Calculated properties

With MACE-MPA-0+D3(BJ) (machine-learned potential), we obtain for wurtzite-stannite copper cadmium germanium sulfide a cell volume of 312.6 Å³, a number of formula units Z of 2 and a volume per atom of 19.53 Å³.
With GFN1-xTB (tight binding), we obtain for Ge2Si3C2 (R3m, #160) a cell volume (hexagonal axes) of 690.0 Å³, a number of formula units Z of 6 and a volume per atom of 16.43 Å³.
With r2SCAN+D3(BJ), we obtain for Se (P42/mnm) a cell volume (4 atoms) of 110.5 Å³ and a volume per atom of 27.62 Å³.
With PET-OMAD-S (machine-learned potential), we obtain for NbTiSiGe (Pmmm, #47) a cell volume of 61.92 Å³ and a number of formula units Z of 1.
Calculations on CuCl3 (P-1, #2) with r2SCAN+rVV10 yield a cell volume of 184.6 Å³ and a number of atoms in the cell of 8.
With r2SCAN, we obtain for MgZnGe4O10 (Amm2) a cell volume of 339.8 Å³ and a number of formula units Z of 2.
With PBEsol, we obtain for IrB2 (iridium diboride) (Pmmn, #59) a cell volume of 56.67 Å³ and a number of atoms in the cell of 6.
With r2SCAN, we obtain for SrNi2Si2N (I4/mmm) a cell volume of 173.4 Å³ and a number of formula units Z of 2.
Calculations on SrCaTc2O8 (I-4) with r2SCAN yield a cell volume (24 atoms) of 331.2 Å³.
Calculations on Sr2GaNbO6 (I4/m, #87) with r2SCAN+rVV10 yield a cell volume of 243.2 Å³, a number of formula units Z of 2 and a volume per atom of 12.16 Å³.
With HSE06, we obtain for Mn2GaBi3 (P-4m2, #115) a cell volume (6 atoms) of 146.6 Å³.
Calculations on SnZn3Te4 (P4/mmm) with LDA yield a cell volume (8 atoms) of 194.9 Å³.
With r2SCAN+rVV10, we obtain for Bi2Sc2Hf3S12 (P1, #1) a cell volume of 442.1 Å³ and a number of atoms in the cell of 19.
With r2SCAN, we obtain for NiIr2Ga3 (P-3m1, #164) a cell volume of 160.6 Å³ and a number of atoms in the cell of 12.
With r2SCAN, we obtain for K5CuSe3 (P-62m, #189) a cell volume of 319.8 Å³ and a number of formula units Z of 1.
With r2SCAN, we obtain for NaBiNb2O6 (Fm-3m, #225) a cell volume (40 atoms) of 514.4 Å³.